Formula, Space group, Theory, Width of the hyperbolic energy window [eV], CIELAB chroma C*_ab, CIE 1976 lightness (L*), a* (CIE 1976 L*a*b*), Yellowness (b*), Smallest principal plasma frequency ħω_p [eV]
B1 N1 Sb3, P321, r2SCAN, 0.00, 8, 89, 3, -7, 0.41
Zr4CN3, R-3m, r2SCAN, 0.00, 57, 85, 6, 57, 6.04